| compound | space group | functional | result |
|---|---|---|---|
| GeO5RuSr | C2/c | DFT-r2SCAN | average spin moment per Ru atom including induced moments 1.34 μ_B |
| Cl4I2NbRb2 | Fmmm | r2SCAN+rVV10 | average spin moment per Nb atom including induced moments 1 μ_B |
| AgW(PO4)2 | C2/m | r2SCAN+U | average spin moment per W atom including induced moments 1 μ_B |
| AlCa2O6Rh | C2/m | DFT-r2SCAN | average spin moment per Rh atom including induced moments 1.99 μ_B |
| Mo4O12Pa | I4/mmm | DFT-r2SCAN | average spin moment per Mo atom including induced moments 0.95 μ_B |
| BaZnMnTe3 | Cmcm | r2SCAN+rVV10 | average spin moment per Mn atom including induced moments 5 μ_B |
| AgMnZr2 | P4/mmm | DFT-r2SCAN | average spin moment per Mn atom including induced moments 2.06 μ_B |
| CoMoO6Po | P2_12_12 | r2SCAN+U+rVV10 | average spin moment per Co atom including induced moments 3 μ_B |
| VTe (vanadium monotelluride) | P4/nmm | DFT-r2SCAN | average spin moment per V atom including induced moments 1.81 μ_B |
| NaO6PtSr3 | R-3c | DFT-r2SCAN | average spin moment per Pt atom including induced moments 0.98 μ_B |
| CuGd2O14S2Te2 | P-1 | r2SCAN+U | average spin moment per Gd atom including induced moments 7 μ_B; average spin moment per Cu atom including induced moments 1 μ_B |
| FeKO3Rb | P-1 | DFT-r2SCAN | average spin moment per Fe atom including induced moments 3.87 μ_B |
| NiO4PtZn | Imma | r2SCAN+U | average spin moment per Ni atom including induced moments 2 μ_B |
| Cl6Cu2K2Rb | C2/m | DFT-r2SCAN | average spin moment per Cu atom including induced moments 0.50 μ_B |
| CoF5Ga | C2/c | r2SCAN+U | average spin moment per Co atom including induced moments 3 μ_B |
| CoBr2·6H2O | C2/m | r2SCAN+U+rVV10 | average spin moment per Co atom including induced moments 3 μ_B |
| CrO6TbTe | P-31c | r2SCAN+U | average spin moment per Cr atom including induced moments 3 μ_B |
| CuMgRhO4 | Imma | DFT-r2SCAN | average spin moment per Cu atom including induced moments 0.77 μ_B; average spin moment per Rh atom including induced moments 0.77 μ_B |
| Fe2P2O7 (ferrous pyrophosphate) | P2_1/c | r2SCAN+U | average spin moment per Fe atom including induced moments 4 μ_B |
| SrInMoF6 | P-31c | r2SCAN+U | average spin moment per Mo atom including induced moments 3 μ_B |
| VF4 (vanadium tetrafluoride) | Pmna | r2SCAN+U+rVV10 | average spin moment per V atom including induced moments 1 μ_B |
| Ti2PdPt | P4/mmm | DFT-r2SCAN | average spin moment per Ti atom including induced moments 0.78 μ_B |
| GeNaSe3V | P2_1/m | r2SCAN+rVV10 | average spin moment per V atom including induced moments 2 μ_B |